Simulation summary

r2SCAN predicts that Ra3SrTe4 (space group Cmmm) has a lowest optical phonon frequency at Γ (imaginary shown as negative) of 36.75 cm⁻¹, an orientationally averaged electronic relative permittivity ε<sub>r</sub>,∞ of 5.158 and a zero-frequency electronic refractive index (directional average) of 2.271.

r2SCAN predicts that Cd<sub>2</sub>CaCs<sub>2</sub>Se<sub>4</sub> (space group C2/m) has a lowest optical phonon frequency at Γ (imaginary shown as negative) of 41.49 cm⁻¹, an orientationally averaged electronic relative permittivity ε<sub>r</sub>,∞ of 4.685 and a zero-frequency electronic refractive index (directional average) of 2.164.

HSE03 predicts that PdCa<sub>5</sub> (space group P-62m) has a lowest optical phonon frequency at Γ (imaginary shown as negative) of -47.18 cm⁻¹.

HSE06 predicts that ordered Sn<sub>0.25</sub>Si<sub>0.75</sub> (space group Cm) (+3% biaxial strain in the (001) plane, other dimensions held) has a lowest optical phonon frequency at Γ (imaginary shown as negative) of 68.86 cm⁻¹.

HSE06 predicts that ZnHg<sub>2</sub>Be<sub>3</sub>S<sub>6</sub> (space group P3m1) has a lowest optical phonon frequency at Γ (imaginary shown as negative) of 19.27 cm⁻¹.

Hartree-Fock predicts that Hf<sub>2</sub>FeLiO<sub>6</sub> (space group R3) has a lowest optical phonon frequency at Γ (imaginary shown as negative) of 132.5 cm⁻¹.

rVV10 predicts that C20H18N4 (space group P-1) has a lowest optical phonon frequency at Γ (imaginary shown as negative) of 61.28 cm⁻¹.

PET-OMat-S (machine-learned potential) predicts that Pd<sub>3</sub>Sc<sub>2</sub>Y (space group P4/mmm) has a lowest optical phonon frequency at Γ (imaginary shown as negative) of 62.26 cm⁻¹.

PBEsol predicts that Sc<sub>2</sub>Sr<sub>3</sub>O<sub>6</sub> (space group I4/mmm) has a lowest optical phonon frequency at Γ (imaginary shown as negative) of 63.32 cm⁻¹, an orientationally averaged electronic relative permittivity ε<sub>r</sub>,∞ of 4.093, a zero-frequency electronic refractive index (directional average) of 2.023 and a birefringence (n<sub>e</sub> − n<sub>o</sub>) of -0.012.

HSE06 gives TiIrPtNi (space group Pmmm) a lowest optical phonon frequency at Γ (imaginary shown as negative) of 119.0 cm⁻¹.

r2SCAN predicts that In2Ga4P3Bi3 (space group P3m1) has a lowest optical phonon frequency at Γ (imaginary shown as negative) of 20.31 cm⁻¹.

rVV10 predicts that ordered GeS<sub>1.5</sub>Se<sub>0.5</sub> (space group Pm) (-2% biaxial strain in the (100) plane) has a lowest optical phonon frequency at Γ (imaginary shown as negative) of 84.66 cm⁻¹.

PBEsol predicts that RbMgCl3 (space group Pm-3m) (+1% biaxial strain in the (110) plane) has a lowest optical phonon frequency at Γ (imaginary shown as negative) of 61.29 cm⁻¹, an orientationally averaged electronic relative permittivity ε<sub>r</sub>,∞ of 2.899 and a zero-frequency electronic refractive index (directional average) of 1.703.

PBEsol gives InSr<sub>3</sub>O (space group Pm-3m) a lowest optical phonon frequency at Γ (imaginary shown as negative) of 84.26 cm⁻¹.

PBEsol predicts that lithium aluminum selenide (space group R-3m) has a lowest optical phonon frequency at Γ (imaginary shown as negative) of 108.7 cm⁻¹, an orientationally averaged electronic relative permittivity ε<sub>r</sub>,∞ of 7.291, a mean κ<sub>lat</sub> (T = 300 K) of 3.546 W/mK, a 300 K lattice thermal conductivity (LTC) transverse to the c axis of 4.508 W/mK, a lattice thermal conductivity parallel to c (300 K) of 1.622 W/mK and a κ<sub>l</sub>,avg (300 K, no isotope scattering) of 3.619 W/mK.

HSE06 gives NiPt (space group R-3m) (on the lattice of CuNi) a lowest optical phonon frequency at Γ (imaginary shown as negative) of 160.3 cm⁻¹.

PBEsol predicts that ordered Cd<sub>0.5</sub>Hg<sub>0.5</sub>S (space group Pmc2<sub>1</sub>) has a lowest optical phonon frequency at Γ (imaginary shown as negative) of 24.25 cm⁻¹, a mean κ<sub>lat</sub> (T = 300 K) of 1.991 W/mK and a κ<sub>l</sub>,avg (300 K, no isotope scattering) of 2.010 W/mK.

PET-OMAD-S (machine-learned potential) predicts that Ga<sub>2</sub>Rh<sub>3</sub>Ca (space group P6/mmm) has a lowest optical phonon frequency at Γ (imaginary shown as negative) of 59.94 cm⁻¹.

MEAM (force field) predicts that α-Ti (space group P63/mmc) (+1.5% shear strain between [11-20] and [1-100]) has a lowest optical phonon frequency at Γ (imaginary shown as negative) of 169.7 cm⁻¹.

PET-MAD-S 1.6+D3(BJ) (machine-learned potential) predicts that GaIn<sub>3</sub>Te<sub>2</sub>Se<sub>2</sub> (space group R3m) (+1.5% shear strain between [1-100] and [11-20]) has a lowest optical phonon frequency at Γ (imaginary shown as negative) of 18.80 cm⁻¹.

PET-OMAD-S+D3(BJ) (machine-learned potential) gives TiAs<sub>2</sub>S<sub>6</sub> (space group R3) (+1.5% biaxial strain in the (0001) plane, other dimensions held) a lowest optical phonon frequency at Γ (imaginary shown as negative) of 72.02 cm⁻¹.

PBEsol gives WV<sub>3</sub>Si<sub>2</sub>C<sub>2</sub> (space group P3m1) a lowest optical phonon frequency at Γ (imaginary shown as negative) of 109.0 cm⁻¹, a ρ<sub>ph</sub>(300 K) in the ab plane of 30.76 uOhm cm, an electron-phonon mass enhancement parameter λ of 0.599 and an electronic mean free path at T = 300 K of 3.822 nm.

PBEsol gives Ga<sub>5</sub>NiLu (space group P4/mmm) a lowest optical phonon frequency at Γ (imaginary shown as negative) of 88.40 cm⁻¹.

PBEsol predicts that SnZnAg<sub>2</sub>S<sub>3</sub>Te (space group Cm) has a lowest optical phonon frequency at Γ (imaginary shown as negative) of 40.80 cm⁻¹.

PBEsol gives CuIn3P2Te2 (space group P-4m2) a lowest optical phonon frequency at Γ (imaginary shown as negative) of 42.49 cm⁻¹, a mean κ<sub>lat</sub> (T = 300 K) of 11.24 W/mK, a 300 K lattice thermal conductivity (LTC) transverse to the c axis of 12.74 W/mK, a lattice thermal conductivity parallel to c (300 K) of 8.240 W/mK and a κ<sub>l</sub>,avg (300 K, no isotope scattering) of 11.41 W/mK.

r2SCAN gives BaPt4Cd (space group F-43m) (-1% biaxial strain in the (001) plane) a lowest optical phonon frequency at Γ (imaginary shown as negative) of 58.49 cm⁻¹.

PBEsol gives W<sub>2</sub>Zr<sub>2</sub>C<sub>3</sub> (space group Imm2) a lowest optical phonon frequency at Γ (imaginary shown as negative) of 95.45 cm⁻¹, an electron-phonon mass enhancement parameter λ of 0.685 and an electronic mean free path at T = 300 K of 2.897 nm.

HSE06 predicts that TaBa<sub>2</sub>NO<sub>3</sub> (space group Cmcm) (remark: doubtful: two programs disagree under PBEsol) has a lowest optical phonon frequency at Γ (imaginary shown as negative) of -72.75 cm⁻¹.

PET-MAD-S 1.6 (machine-learned potential) predicts that GaInLa (space group P3m1) has a lowest optical phonon frequency at Γ (imaginary shown as negative) of 65.54 cm⁻¹.

HSE06 predicts that AlAsO4 (space group P3121) (+0.75% biaxial strain in the (0001) plane) has a lowest optical phonon frequency at Γ (imaginary shown as negative) of 45.46 cm⁻¹.

r2SCAN predicts that CuNb<sub>5</sub> (space group Cmmm) has a lowest optical phonon frequency at Γ (imaginary shown as negative) of 112.7 cm⁻¹.

PBEsol predicts that ordered Sr<sub>0.25</sub>Ca<sub>0.75</sub>O (space group Pm-3m) has a lowest optical phonon frequency at Γ (imaginary shown as negative) of 149.4 cm⁻¹, an orientationally averaged electronic relative permittivity ε<sub>r</sub>,∞ of 3.873, a zero-frequency electronic refractive index (directional average) of 1.968 and a birefringence (n<sub>e</sub> − n<sub>o</sub>) of 0.000.